Calculated properties

formula	symmetry	method	remark	result
Y6Mn2In	Immm, no. 71	r²SCAN	-	volume of the unit cell 995.0 Å³; number of formula units Z 4
Fe11Si5	Pm-3m, no. 221	HISS	doubtful	volume of the conventional unit cell 195.2 Å³; number of atoms in the cell 16; volume per atom 12.20 Å³
CaMgPt2Al2	P-3m1, no. 164	MACE-MPA-0 (machine-learned potential)	-	conventional cell volume 116.5 Å³; number of formula units Z 1
Li6SrCa3P2N8	P-3m1, no. 164	r²SCAN	-	unit cell volume 224.4 Å³; number of formula units Z 1
Mo4RuAlN2	P-6m2	PET-MAD-S 1.6 (machine-learned potential)	-	conventional cell volume 99.88 Å³; number of formula units Z 1; volume per atom 12.49 Å³
YAlSe2S	Pnma	r2SCAN+rVV10	-	unit cell volume 420.4 Å³; number of atoms in the cell 20; volume per atom 21.02 Å³
ScCuSi	Pnma, no. 62	r²SCAN	-	unit-cell volume (Z = 4) 186.5 Å³; volume per atom 15.54 Å³
Cr2Te3	R-3	GGA-PBEsol	-	unit cell volume (hexagonal axes, Z = 6) 684.2 Å³